compound; symmetry; method; result
β-MgAgSb; -; r2SCAN; "unit cell volume 133.1 Å³; number of atoms in the cell 6"
HfCoAs; F-43m; r2SCAN; "unit cell volume (Z = 4) 192.0 Å³; volume per atom 16.00 Å³"
stannite Cu2HgGeS4; I-42m; PBE0; "unit cell volume 322.2 Å³; number of formula units Z 2"
ZrMoWO8; Cc; r2SCAN; unit cell volume (Z = 4) 574.5 Å³
Hf6MnP2; P-62m; PBEsol; unit cell volume (9 atoms) 157.5 Å³
Tl2HfTe3O12; R-3m; r2SCAN; "unit cell volume (hexagonal axes) 814.9 Å³; number of atoms in the cell 54; volume per atom 15.09 Å³"
Cu2HgTiSe4; I-42m; LDA; unit cell volume (Z = 2) 356.7 Å³
ZnGa2Te4; Ama2; PET-OMat-S (machine-learned potential); "unit cell volume 891.2 Å³; number of atoms in the cell 28; volume per atom 31.83 Å³"